Calculated properties

Crystal & Space group & Functional & Result \\
\hline
Y₃AgAl intermetallic & Cmcm, No. 63 & DFT-r2SCAN & energy above hull 38 meV/atom; cohesive energy 4.06 eV/atom; states at Fermi level 0.71 per eV per atom; unenhanced Sommerfeld coefficient 8.35 mJ/(mol K²); density 5.11 g/cm³ \\
ScIrGa intermetallic & Pnma, No. 62 & DFT-r2SCAN & energy above hull 9 meV/atom; cohesive energy 5.60 eV/atom; states at Fermi level 0.50 per eV per atom; unenhanced Sommerfeld coefficient 3.57 mJ/(mol K²); density 10.02 g/cm³; formation energy with spin-orbit coupling -0.924 eV/atom \\